Computed values

According to HSE06, Gd$_{3}$RuO$_{7}$ in Cmc2$_{1}$, orthorhombic has a net moment of 0.00 μB per atom.
According to r2SCAN+rVV10, Ccce AuSn4(010) on Fm-3m ScN(100) has a shortest distance across of 2.23 Å and an interface dipole of 0.494 eV.
According to r2SCAN, RuRhPt$_{2}$ in Cm, monoclinic has a permittivity at 633 nm (ε1) of -34 and a permittivity at 633 nm (ε2) of 31.
According to r2SCAN with HSE06 band edges, Gd on Na's site in Na3BP2 in P21/c (site 4e at 0.24 0.07 0.98) has a zero phonon line (electron capture at charge +2) of 1.40 eV, a relaxation energy (electron capture at charge +2) of 0.44 eV, a mean phonon energy (electron capture at charge +2) of 33 meV, a lower bound on the Huang Rhys factor (electron capture at charge +2) of 13.2 and an emission peak if radiative (electron capture at charge +2) of 0.96 eV.
According to r2SCAN, the Nb$_{2}$VO$_{6}$(001) surface in P4$_{2}$/mnm, tetragonal (top layer a half-occupied layer of VO$_{2}$, then NbO$_{2}$) has a surface energy of 1.45 J/m².
According to r2SCAN+rVV10 with HSE06 band edges, a Cl vacancy (VCl) in LiNb$_{6}$Cl$_{19}$ in Pmma, orthorhombic (site 2f at 0.25 0.5 0.58) (remark: further charges may be stable) has a zero phonon line (hole capture at charge 0) of 0.95 eV, a relaxation energy (hole capture at charge 0) of 0.16 eV, a mean phonon energy (hole capture at charge 0) of 33 meV, a lower bound on the Huang Rhys factor (hole capture at charge 0) of 4.7, a classical barrier to nonradiative capture (hole capture at charge 0) of 1.01 eV and an emission peak if radiative (hole capture at charge 0) of 0.79 eV.
At the r2SCAN level, SrRhCuIn in R3m, rhombohedral shows a field gradient Vzz (Cu) of 6.35 ×10²¹ V/m², a field gradient's asymmetry (Cu) of 0.00, a quadrupole coupling size (Cu) of 33.8 MHz, a highest NQR line (Cu) of 16.9 MHz, a field gradient Vzz (In) of 22.5 ×10²¹ V/m² and a field gradient's asymmetry (In) of 0.00.
At the HSE06 level, Pa$_{2}$AmO$_{7}$ in R$\bar{3}$m, rhombohedral shows a computed least direct gap of 2.24 eV.